Computed values

When TiMo2B2 (space group P4/mbm) is calculated with r2SCAN, the bulk modulus is 280 GPa.
We ran r2SCAN0+SOC on AsF3 (space group Pna21) (at 1.5 GPa) and found that its computed band gap is 7.71 eV.
When CeK₂ScSe₄ (space group P2/m) is calculated with r2SCAN+rVV10, the energy above hull is 30 meV/atom, the cohesive energy is 4.58 eV/atom and the density is 4.22 g/cm³.
We ran PBEsol on Pb (space group Fm3̄m) and found that its elastic constant C44 is 20.33 GPa, its Poisson's ratio (Hill average) is 0.373, its longitudinal speed of sound in a polycrystal is 2.387 km/s, its transverse speed of sound in a polycrystal is 1.072 km/s and its elastic Debye temperature is 116.0 K. In the lab, Pb (Fm-3m) shows a C44 of 14.9 GPa (fcc, single crystal, 298 K), a Poisson's ratio of 0.44 (cast), a longitudinal speed of sound of 2.1 km/s (isotropic material), a transverse speed of sound of 690 m/s (polycrystal, 293 K, isotropic, unbounded solid) and a Debye temperature of 88 K (fcc, 298 K).
We ran r2SCAN on CaPdAgSn (space group F-43m) and found that its states at the Fermi level per eV per atom of its element (Ca 3d) is 0.33, its states at the Fermi level per eV per atom of its element (Pd 4d) is 0.27, its states at the Fermi level per eV per atom of its element (Ag 4d) is 0.060, its states at the Fermi level per eV per atom of its element (Sn 5s) is 0.040 and its states at the Fermi level per eV per atom of its element (Sn 5p) is 0.65.
We ran PBEsol on SnSi7 (space group P-4m2) (-1% biaxial strain in the (001) plane) and found that its energy relative to the unstrained cell is 2.102 meV/atom and its mean in-plane stress, positive in tension is -1.542 GPa.
When GeNb₃Ru₃Si₂ (space group P6̄2m) is calculated with PBEsol, the elastic Debye temperature is 463.2 K.
When CaFeRuSi₂ (space group I4̄m2) is calculated with r2SCAN, the unscreened plasma energy of free electrons is 3.82 eV, the least unscreened plasma energy over polarisations is 3.59 eV, the lowest plasmon is 17.39 eV, the sunlight absorbed by an opaque piece is 49 %, the daylight through a 10 nm film is 27 % and the width of hyperbolic range is 0.00 eV.
When Ag₃Au₂Cu (space group P1̄) is calculated with r2SCAN, the volume is 16.5 Å³ per atom.
When F_{Se} in Cd₃SeTe₂ (space group Cc) (under the most favorable growth conditions for the defect) is calculated with r2SCAN+rVV10 with HSE06 band edges, the formation energy with Fermi level at valence band top (charge +1) is 0.31 eV and the formation energy with Fermi level at valence band top (charge -1) is 2.85 eV.
When NiRh2Zn3 (space group P4/mmm) (on the lattice of NiAu2Zn3) is calculated with r2SCAN, the mean distance to the nearest neighbour is 2.634 Å and the mean distance from the Rh site to its 13 nearest neighbours is 2.804 Å.
When FrCo(SO4)2 (space group P-1) is calculated with r2SCAN+U, the mean Bader charge (Fr) is 0.95 e, the mean Bader charge (Co) is 1.90 e, the mean Bader charge (S) is 4.10 e and the mean Bader charge (O) is -1.38 e.